First-principles data

* LaPt₂In₂B (P4/mmm): PET-OMat-S (machine-learned potential) Hill shear modulus 36.96 GPa, aggregate Young's modulus Y (VRH) 99.43 GPa, elastic stiffness constant C11 187.8 GPa, elastic stiffness constant C12 79.61 GPa, elastic stiffness constant C13 68.66 GPa, elastic stiffness constant C33 158.7 GPa
* Fe₂TeSe₃ (Pm): r²SCAN electronic density of states N(E_F) with SO coupling 0.30 per eV per atom